crystal & symmetry & method & remark & result \\
\hline
PtPd4Mg5 & P4/mmm & r2SCAN & - & energy above the hull (EAH) 8 meV atom⁻¹; E_coh per atom 3.82 eV/atom; DOS at the Fermi level 0.32 per eV per atom; Sommerfeld parameter γ from the bare DOS at EF 7.6 mJ/(mol K²); crystallographic density Dx 7.88 g/cc; formation energy E_f calculated with spin–orbit coupling (SOC) -0.742 eV/atom \\
MoNiRu & P-6m2 & PBEsol+DMFT & - & electronic specific heat coefficient Cel/T 14.886 mJ/(mol K²) \\
Au4PtPd & Amm2 & r2SCAN & - & energy above the hull (EAH) 52 meV atom⁻¹; E_coh per atom 3.92 eV/atom; DOS at the Fermi level 0.31 per eV per atom; Sommerfeld parameter γ from the bare DOS at EF 4.44 mJ/(mol K²); crystallographic density Dx 18.05 g/cc; formation energy E_f calculated with spin–orbit coupling (SOC) -0.019 eV/atom \\
Rh4Si3P & Pm & r2SCAN & - & energy above the hull (EAH) 0.0 meV atom⁻¹; E_coh per atom 5.74 eV/atom; DOS at the Fermi level 0.17 per eV per atom; Sommerfeld parameter γ from the bare DOS at EF 3.12 mJ/(mol K²); crystallographic density Dx 7.91 g/cc \\
MoW2TaP4 & P3m1 & PBEsol+DMFT & - & electronic specific heat coefficient Cel/T 8.688 mJ/(mol K²) \\
In7Au & Fm-3m & r2SCAN & - & energy above the hull (EAH) 121 meV atom⁻¹; E_coh per atom 2.52 eV/atom; DOS at the Fermi level 0.37 per eV per atom; Sommerfeld parameter γ from the bare DOS at EF 7.04 mJ/(mol K²); crystallographic density Dx 8.41 g/cc; formation energy E_f calculated with spin–orbit coupling (SOC) 0.010 eV/atom \\
AgCaAs & P-62m & r2SCAN & - & vibrational contribution to the entropy at 50 K 15.3 J/(mol K); vibrational contribution to the entropy at 100 K 44.7 J/(mol K); vibrational contribution to the entropy at 200 K 87.9 J/(mol K); vibrational contribution to the entropy at 298 K 116.1 J/(mol K); vibrational contribution to the entropy at 600 K 167.4 J/(mol K); vibrational contribution to the entropy at 1000 K 205.5 J/(mol K) \\
RaTlO3 & I4/mcm & r2SCAN, quasi-harmonic to first order, at constant pressure, with the electrons' part, if any & - & constant-pressure heat capacity Cp at 300 K computed with the r2SCAN functional 118.0 J/(mol K) \\
CuAg2F6 & P21/c & r2SCAN & - & vibrational contribution to the entropy at 50 K 27.0 J/(mol K); vibrational contribution to the entropy at 100 K 82.8 J/(mol K); vibrational contribution to the entropy at 200 K 184.5 J/(mol K); vibrational contribution to the entropy at 298 K 259.2 J/(mol K); vibrational contribution to the entropy at 600 K 405.9 J/(mol K); vibrational contribution to the entropy at 1000 K 518.4 J/(mol K) \\
PtCrTiO6 & P42nm & r2SCAN & - & energy above the hull (EAH) 25 meV atom⁻¹; E_coh per atom 5.46 eV/atom; DOS at the Fermi level 0.03 per eV per atom; Sommerfeld parameter γ from the bare DOS at EF 0.63 mJ/(mol K²); crystallographic density Dx 7.03 g/cc; formation energy E_f calculated with spin–orbit coupling (SOC) -2.034 eV/atom \\
Tl3Sm5 & I4/mcm & r2SCAN & 4f levels left out & DOS at the Fermi level 0.55 per eV per atom; Sommerfeld parameter γ from the bare DOS at EF 10.32 mJ/(mol K²); crystallographic density Dx 9.48 g/cc; M_tot (excl. 4f) 1.09 μB per formula unit; D(EF) with spin-orbit interaction 0.61 per eV per atom \\
AuLaTe2 & Pbcm & r2SCAN+rVV10 & - & CV,m at 50 K 57.2 J/(mol K); CV,m at 100 K 84.0 J/(mol K); CV,m at 200 K 95.2 J/(mol K); CV,m at 298 K 97.6 J/(mol K); CV,m at 600 K 99.2 J/(mol K); CV,m at 1000 K 99.6 J/(mol K) \\
amorphous Al54Hf46 oxynitride with 44% N & - & r2SCAN+rVV10 & a learned potential made the glass & phonon entropy at 300 K 2.01 k_B per atom; ZPE 80.1 meV atom⁻¹ \\
AuLiCsSb & R3m & r2SCAN+rVV10 & - & energy above the hull (EAH) 42 meV atom⁻¹; E_coh per atom 2.82 eV/atom; DOS at the Fermi level 0.02 per eV per atom; Sommerfeld parameter γ from the bare DOS at EF 0.24 mJ/(mol K²); crystallographic density Dx 6.10 g/cc; formation energy E_f calculated with spin–orbit coupling (SOC) -0.572 eV/atom \\
Sr2PtAu & P4/mmm & r2SCAN & - & energy above the hull (EAH) 70 meV atom⁻¹; E_coh per atom 3.98 eV/atom; DOS at the Fermi level 0.46 per eV per atom; Sommerfeld parameter γ from the bare DOS at EF 4.32 mJ/(mol K²); crystallographic density Dx 9.04 g/cc; formation energy E_f calculated with spin–orbit coupling (SOC) -0.760 eV/atom \\
Cu4Mg3Sc2 & P-3m1 & r2SCAN & - & energy above the hull (EAH) 47 meV atom⁻¹; E_coh per atom 3.34 eV/atom; DOS at the Fermi level 0.56 per eV per atom; Sommerfeld parameter γ from the bare DOS at EF 11.88 mJ/(mol K²); crystallographic density Dx 4.62 g/cc \\